DFT results

Calculations on CeTi2O5 in P-1 with r2SCAN+U yield a mean atomic volume of 13.6 Å³ per atom.

With optB88-vdW, we obtain for LaScAl2O6 in P-3m1 (+1.5% uniaxial strain along [11-20], other dimensions held) a calculated smallest valence-to-conduction band gap at the same k-point of 3.808 eV.

With DFT (r2SCAN), we obtain for crystalline Ta3TiC4 on amorphous HfO2 with 4.5 O/nm² between them (remark: a learned potential made the glass) a metal work function after separation from the dielectric of 7.027 eV.

With SCAN+rVV10, we obtain for Ti3MoSi2Ge2 in Pmm2 a ΔEf of -0.41 eV per atom.

Calculations on Dy(NO3)3 in P21/c with r2SCAN+rVV10 shifted to the HSE06 gap yield a static index of refraction (electronic only) of 1.70, an ion-clamped dielectric constant of 2.88, a refractive index at 589 nm of 1.72, a static electronic birefringence of 0.125, a birefringence at a wavelength of 589 nm of 0.133 and an Abbe's number of 39.

Calculations on MgPd2Ga in Cmcm with DFT (r2SCAN) yield a reflectivity for light of wavelength 450 nm of 36 %, a reflectivity for light of wavelength 550 nm of 53 %, a reflectivity for light of wavelength 633 nm of 73 % and a reflectivity for light of wavelength 650 nm of 76 %.

With r2SCAN+rVV10, we obtain for BaSbI in Cmcm a visible light transmittance of a 10 nm film of 85 %, a hyperbolic spectral bandwidth Δ(ħω) of 1.89 eV and a mean imaginary part of the interband dielectric function from 800 to 2500 nm of 4.6.

Calculations on LaMg5Ga3 in Cmcm with DFT (r2SCAN) yield an average net Bader charge per La atom of 1.50 e, an average net Bader charge per Mg atom of 1.42 e and an average net Bader charge per Ga atom of -2.86 e.